{"formula": "BaCaAl4", "sg": "P-3m1", "xc": "DFT-r2SCAN", "ε2 at 0.5 eV excluding the intraband (Drude) term": 88, "ε2 at 0.75 eV excluding the intraband (Drude) term": 58, "ε2 at 1 eV excluding the intraband (Drude) term": 44, "ε2 at 1.25 eV excluding the intraband (Drude) term": 33, "ε2 at 1.5 eV excluding the intraband (Drude) term": 23, "ε2 at 2 eV excluding the intraband (Drude) term": 17}
{"formula": "TiPd2Ag4", "sg": "C2/m", "xc": "WC", "near-Fermi-level density of states (DOS, window half-width ≈ 0.2 eV) [states/eV per atom]": 0.480}
{"formula": "melt-quenched amorphous Al19.7B12.4Zr6.6O61.3", "xc": "r2SCAN with HSE06's shift", "remark": "a learned potential made the glass", "calculated Tauc optical gap [eV]": 5.642, "index of refraction at 633 nm": 1.733}
{"formula": "NaNi2IO6", "sg": "R3", "xc": "DFT-HSE06", "calculated direct gap Eg^dir [eV]": 3.56, "calculated E_gap with SO coupling [eV]": 3.44}
{"formula": "Ac6CrGe2S14", "sg": "P1", "xc": "r2SCAN+rVV10", "magnitude of the Cr spin magnetic moment with spin-orbit coupling [μ_B]": 3.43}
{"formula": "Ba5WN5", "sg": "C2/m", "xc": "r2SCAN+rVV10", "single-crystal elastic constant C11 [GPa]": 68.6, "single-crystal elastic constant C12 [GPa]": 27.5, "single-crystal elastic constant C13 [GPa]": 13.6, "single-crystal elastic constant C22 [GPa]": 82.7, "single-crystal elastic constant C23 [GPa]": 25.3, "single-crystal elastic constant C33 [GPa]": 45.9}
{"formula": "MgRuGa2", "sg": "P21/c", "xc": "DFT-r2SCAN", "ωp [eV]": 1.93, "vF,rms [×10⁵ m/s]": 2.89, "bulk resistivity × electron mean free path [×10⁻¹⁶ Ω m²]": 43.0, "lowest plasma frequency ωp [eV]": 1.45, "maximum plasma frequency [eV]": 2.43, "product of resistivity and electron mean free path along the most favourable axis [×10⁻¹⁶ Ω m²]": 30.1}
{"formula": "BaCu2Sb2", "sg": "C2/m", "xc": "DFT-r2SCAN", "density of states at the Fermi energy including spin-orbit interaction [per eV per atom]": 0.25}